Computed values

formula & symmetry & system & method & remark & result \\
\hline
Li$_{2}$Pt(IO$_{3}$)$_{6}$ & P3 & Zn atom occupying a Li lattice site (Zn$_{Li}$), 1a position, fractional coordinates 0, 0, 0, equilibrated with the crystal's decomposition phases & r²SCAN with HSE06 band edges & - & formation energy in the +1 charge state with the Fermi level at the valence band maximum -1.34 eV; formation energy in the 0 charge state with the Fermi level at the valence band maximum 0.97 eV; formation energy in the -1 charge state with the Fermi level at the valence band maximum 3.83 eV \\
scheelite-type CaSeO$_{4}$ & - & O self-interstitial (O$_{i}$), host decomposition products as atomic reservoirs & r²SCAN with HSE06 band edges & - & formation energy in the +1 charge state with the Fermi level at the valence band maximum 1.20 eV; formation energy in the 0 charge state with the Fermi level at the valence band maximum 3.00 eV; formation energy in the -1 charge state with the Fermi level at the valence band maximum 6.81 eV; formation energy in the -2 charge state with the Fermi level at the valence band maximum 10.40 eV \\
BiInTeS$_{2}$ & P2$_{1}$/m & In vacancy (V$_{In}$), growth conditions most conducive to defect formation & r²SCAN+rVV10 with HSE06 band edges & further charges may be stable & formation energy in the +3 charge state with the Fermi level at the valence band maximum -0.55 eV; formation energy in the +2 charge state with the Fermi level at the valence band maximum 0.02 eV; formation energy in the +1 charge state with the Fermi level at the valence band maximum 0.20 eV; formation energy in the -1 charge state with the Fermi level at the valence band maximum 1.47 eV; formation energy in the -2 charge state with the Fermi level at the valence band maximum 3.09 eV; formation energy in the -3 charge state with the Fermi level at the valence band maximum 3.69 eV \\
norsethite BaMg(CO$_{3}$)$_{2}$ & R-3c & Ba self-interstitial (Ba$_{i}$), growth conditions most conducive to defect formation & r²SCAN with HSE06 band edges & further charges may be stable & formation energy in the +2 charge state with the Fermi level at the valence band maximum 0.23 eV; formation energy in the +1 charge state with the Fermi level at the valence band maximum 4.30 eV \\
Sr$_{2}$(CN$_{2}$)Cl$_{2}$ & C2/m & N-on-Cl antisite defect (N$_{Cl}$), growth conditions most conducive to defect formation & r²SCAN with HSE06 band edges & further charges may be stable & formation energy in the +1 charge state with the Fermi level at the valence band maximum 2.52 eV; formation energy in the 0 charge state with the Fermi level at the valence band maximum 3.51 eV; formation energy in the -1 charge state with the Fermi level at the valence band maximum 6.04 eV; formation energy in the -2 charge state with the Fermi level at the valence band maximum 9.57 eV \\
MgS$_{2}$O$_{7}$ & P-1 & C atom occupying an O lattice site (C$_{O}$), Wyckoff position 2i (0.22, 0.52, 0.86), at the chemical potential limit that most favours the defect & r²SCAN with HSE06 band edges & - & formation energy in the +2 charge state with the Fermi level at the valence band maximum -0.23 eV; formation energy in the +1 charge state with the Fermi level at the valence band maximum 1.55 eV; formation energy in the 0 charge state with the Fermi level at the valence band maximum 4.34 eV; formation energy in the -1 charge state with the Fermi level at the valence band maximum 8.76 eV; formation energy in the -2 charge state with the Fermi level at the valence band maximum 15.13 eV \\
AgInW$_{2}$O$_{8}$ & P2/c & F atom occupying an O lattice site (F$_{O}$), 4g site at (0.37, 0.4, 0.45), under growth conditions most favorable to the defect & r²SCAN with HSE06 band edges & further charges may be stable & formation energy in the +1 charge state with the Fermi level at the valence band maximum -0.89 eV; formation energy in the 0 charge state with the Fermi level at the valence band maximum 1.78 eV \\
MgHg3Te4 & P-43m & Mg on Hg's site, in the growth that favours it most & r²SCAN+rVV10 with HSE06 band edges & - & formation energy in the 0 charge state with the Fermi level at the valence band maximum 0.03 eV \\
antifluorite Mg$_{2}$C & - & Al atom occupying a Mg lattice site (Al$_{Mg}$), growth conditions most conducive to defect formation & r²SCAN with HSE06 band edges & - & formation energy in the +1 charge state with the Fermi level at the valence band maximum -0.89 eV; formation energy in the 0 charge state with the Fermi level at the valence band maximum 0.49 eV \\
La4Bi2O9 & P1 & Mg on La's site, site 1a at 0 0 0, in the growth that favours it most & r²SCAN with HSE06 band edges & further charges may be stable & formation energy in the 0 charge state with the Fermi level at the valence band maximum 1.42 eV; formation energy in the -1 charge state with the Fermi level at the valence band maximum 2.53 eV \\
Cu3SbS4 & Pmn21 & S vacancy, site 2a at 0 0.18 0.64, in the growth that favours it most & r²SCAN with HSE06 band edges & further charges may be stable & formation energy in the 0 charge state with the Fermi level at the valence band maximum 0.73 eV \\
FeSi$_{4}$As$_{4}$ & P1 & Se atom occupying an As lattice site (Se$_{As}$), Wyck. 1a, frac. coords. 0.16 0.02 0.31, most defect-favoring growth limit & r²SCAN with HSE06 band edges & - & formation energy in the +1 charge state with the Fermi level at the valence band maximum -0.32 eV; formation energy in the 0 charge state with the Fermi level at the valence band maximum 1.39 eV; formation energy in the -1 charge state with the Fermi level at the valence band maximum 3.31 eV \\
MgMo$_{3}$S$_{4}$ & P-1 & F atom occupying a S lattice site (F$_{S}$), Wyckoff position 2i (0.21, 0.67, 0.2), at the chemical potential limit that most favours the defect & r²SCAN with HSE06 band edges & - & formation energy in the +1 charge state with the Fermi level at the valence band maximum 1.67 eV; formation energy in the -1 charge state with the Fermi level at the valence band maximum 3.23 eV; formation energy in the -2 charge state with the Fermi level at the valence band maximum 5.40 eV; formation energy in the -3 charge state with the Fermi level at the valence band maximum 7.77 eV \\
Mg$_{2}$HfO$_{4}$ & C2/m & F atom occupying an O lattice site (F$_{O}$), Wyckoff position 4i (0.16, 0, 0.32), at the chemical potential limit that most favours the defect & r²SCAN with HSE06 band edges & further charges may be stable & formation energy in the +1 charge state with the Fermi level at the valence band maximum -3.99 eV; formation energy in the -1 charge state with the Fermi level at the valence band maximum 7.02 eV \\
IrSbP & P2$_{1}$/c & S atom occupying a P lattice site (S$_{P}$), growth conditions most conducive to defect formation & r²SCAN with HSE06 band edges & further charges may be stable & formation energy in the +1 charge state with the Fermi level at the valence band maximum 0.08 eV; formation energy in the 0 charge state with the Fermi level at the valence band maximum 1.11 eV; formation energy in the -1 charge state with the Fermi level at the valence band maximum 2.13 eV \\
SrNiF$_{6}$ & R-3m & Li atom occupying a Sr lattice site (Li$_{Sr}$), growth conditions most conducive to defect formation & r²SCAN with HSE06 band edges & - & formation energy in the 0 charge state with the Fermi level at the valence band maximum 4.00 eV; formation energy in the -1 charge state with the Fermi level at the valence band maximum 4.26 eV \\
Cu2HfTe2Se & C2/m & Hf on Cu's site, site 4i at 0.05 0 0.16, in the growth that favours it most & r²SCAN with HSE06 band edges & - & formation energy in the +3 charge state with the Fermi level at the valence band maximum 2.64 eV; formation energy in the +2 charge state with the Fermi level at the valence band maximum 2.48 eV; formation energy in the +1 charge state with the Fermi level at the valence band maximum 2.60 eV; formation energy in the 0 charge state with the Fermi level at the valence band maximum 3.23 eV; formation energy in the -1 charge state with the Fermi level at the valence band maximum 4.24 eV; formation energy in the -2 charge state with the Fermi level at the valence band maximum 5.38 eV \\
ordered Mg$_{0.5}$Cd$_{0.5}$SiAs$_{2}$ & I-4 & As vacancy (V$_{As}$), growth conditions most conducive to defect formation & r²SCAN with HSE06 band edges & - & formation energy in the -3 charge state with the Fermi level at the valence band maximum 7.52 eV \\
Sc$_{2}$S$_{3}$ & Fddd & Mg atom occupying a Sc lattice site (Mg$_{Sc}$), 16g site at (0.12, 0.12, 0.38), under growth conditions most favorable to the defect & r²SCAN with HSE06 band edges & - & formation energy in the +1 charge state with the Fermi level at the valence band maximum 1.76 eV; formation energy in the 0 charge state with the Fermi level at the valence band maximum 1.48 eV; formation energy in the -1 charge state with the Fermi level at the valence band maximum 1.50 eV \\
cubic inverse perovskite Ca$_{3}$GeO & - & F atom occupying an O lattice site (F$_{O}$), growth conditions most conducive to defect formation & r²SCAN with HSE06 band edges & further charges may be stable & formation energy in the +1 charge state with the Fermi level at the valence band maximum 0.54 eV; formation energy in the 0 charge state with the Fermi level at the valence band maximum 1.02 eV \\
Ca3TeO6 & P21/c & Cl on O's site, site 4e at 0.26 0.73 0.43, in the growth that favours it most & r²SCAN with HSE06 band edges & - & formation energy in the +1 charge state with the Fermi level at the valence band maximum -0.48 eV; formation energy in the 0 charge state with the Fermi level at the valence band maximum 3.44 eV; formation energy in the -1 charge state with the Fermi level at the valence band maximum 7.47 eV \\
InBr3 & R-3 & Dy on In's site, in the growth that favours it most & r²SCAN+rVV10 with HSE06 band edges & - & formation energy in the 0 charge state with the Fermi level at the valence band maximum 0.11 eV; formation energy in the -1 charge state with the Fermi level at the valence band maximum 3.96 eV; formation energy in the -2 charge state with the Fermi level at the valence band maximum 7.92 eV \\
smithsonite (ZnCO3) & R-3c & F on O's site, in the growth that favours it most & r²SCAN with HSE06 band edges & - & formation energy in the +1 charge state with the Fermi level at the valence band maximum -1.05 eV; formation energy in the 0 charge state with the Fermi level at the valence band maximum 2.89 eV; formation energy in the -1 charge state with the Fermi level at the valence band maximum 7.14 eV \\
SrZn$_{2}$Sb$_{2}$ & P-3m1 & Li atom occupying a Zn lattice site (Li$_{Zn}$), growth conditions most conducive to defect formation & r²SCAN+rVV10 with HSE06 band edges & - & formation energy in the 0 charge state with the Fermi level at the valence band maximum -0.09 eV; formation energy in the -1 charge state with the Fermi level at the valence band maximum -0.07 eV \\
Cu$_{2}$GaBS$_{4}$ & I-4 & Ga vacancy (V$_{Ga}$), growth conditions most conducive to defect formation & r²SCAN with HSE06 band edges & further charges may be stable & formation energy in the +1 charge state with the Fermi level at the valence band maximum 2.63 eV; formation energy in the -3 charge state with the Fermi level at the valence band maximum 5.31 eV \\
orthorhombic SrBi$_{2}$Nb$_{2}$O$_{9}$ & - & Sr vacancy (V$_{Sr}$), growth conditions most conducive to defect formation & r²SCAN with HSE06 band edges & further charges may be stable & formation energy in the +4 charge state with the Fermi level at the valence band maximum 1.27 eV; formation energy in the +3 charge state with the Fermi level at the valence band maximum 0.85 eV; formation energy in the +2 charge state with the Fermi level at the valence band maximum 1.47 eV; formation energy in the +1 charge state with the Fermi level at the valence band maximum 2.44 eV; formation energy in the 0 charge state with the Fermi level at the valence band maximum 3.64 eV; formation energy in the -2 charge state with the Fermi level at the valence band maximum 4.99 eV \\
Bi$_{6}$ZnO$_{7}$(PO$_{4}$)$_{2}$ & C2 & Pb atom occupying a Bi lattice site (Pb$_{Bi}$), 4c site (0.07, 1.01, 0.92), most favorable growth conditions for this defect & r²SCAN with HSE06 band edges & further charges may be stable & formation energy in the -1 charge state with the Fermi level at the valence band maximum 2.25 eV \\
AgCuZnSnTe$_{4}$ & I-4 & Mg atom occupying a Cu lattice site (Mg$_{Cu}$), growth conditions most conducive to defect formation & r²SCAN+rVV10 with HSE06 band edges & - & formation energy in the +1 charge state with the Fermi level at the valence band maximum 0.38 eV; formation energy in the 0 charge state with the Fermi level at the valence band maximum 0.81 eV \\
TiGeO$_{4}$ & P2$_{1}$/c & Pm atom occupying a Ti lattice site (Pm$_{Ti}$), growth conditions most conducive to defect formation & r²SCAN with HSE06 band edges & further charges may be stable & formation energy in the +1 charge state with the Fermi level at the valence band maximum 5.25 eV; formation energy in the 0 charge state with the Fermi level at the valence band maximum 4.31 eV; formation energy in the -1 charge state with the Fermi level at the valence band maximum 4.84 eV \\
K$_{2}$SrP$_{4}$O$_{12}$ & I-4 & K-on-Sr antisite defect (K$_{Sr}$), growth conditions most conducive to defect formation & r²SCAN with HSE06 band edges & further charges may be stable & formation energy in the 0 charge state with the Fermi level at the valence band maximum 1.07 eV; formation energy in the -1 charge state with the Fermi level at the valence band maximum 3.10 eV \\
BaMgO$_{2}$ & P4/nmm & Li atom occupying a Mg lattice site (Li$_{Mg}$), growth conditions most conducive to defect formation & r²SCAN with HSE06 band edges & further charges may be stable & formation energy in the 0 charge state with the Fermi level at the valence band maximum 0.74 eV; formation energy in the -1 charge state with the Fermi level at the valence band maximum 1.95 eV \\
Ge$_{2}$ON$_{2}$ & Cmc2$_{1}$ & Al atom occupying a Ge lattice site (Al$_{Ge}$), host decomposition products as atomic reservoirs & r²SCAN with HSE06 band edges & further charges may be stable & formation energy in the 0 charge state with the Fermi level at the valence band maximum 2.80 eV; formation energy in the -1 charge state with the Fermi level at the valence band maximum 4.19 eV \\